First-principles data

tetragonal Mg2Zn3S4Se in I-4m2, no. 119 / r2SCAN+D4 / unit cell volume: 423.3 Å³ / number of atoms in the cell: 20 / volume per atom: 21.16 Å³
monoclinic SrSiAs2O8 in C2/m, no. 12 / SevenNet-l3i5+D3(BJ) (machine-learned potential) / volume of the unit cell (24 atoms): 304.5 Å³
orthorhombic Cr2Si in Pmmn, no. 59 / DFT (r2SCAN) / conventional cell volume (Z = 2): 73.98 Å³
NiAg2Sn3 in P3m1 / DFT (PBEsol) / volume of the conventional unit cell: 121.9 Å³ / number of atoms in the cell: 6 / volume per atom: 20.32 Å³
tetragonal BaIn2Si2 in P4mm, no. 99 / PET-OMat-S (machine-learned potential) / cell volume (Z = 1): 163.1 Å³
monoclinic C6H8O5 in P2/c, no. 13 / HSE06+D3 / unit cell volume (76 atoms): 626.9 Å³
monoclinic AlGa2PO7 in Cm, no. 8 / DFT-LDA / unit cell volume (22 atoms): 232.3 Å³
RuNiSi2 in P4/mmm / DFT (r2SCAN) / volume of the conventional unit cell (Z = 1): 46.82 Å³